Simulation summary

When IrSbTe [P213] is calculated with AMSET (on r²SCAN's bands), the electron mobility in the cell is 108.5 cm² V⁻¹ s⁻¹ and the μ$_{h}$ in the photovoltaic cell is 301.3 cm² V⁻¹ s⁻¹.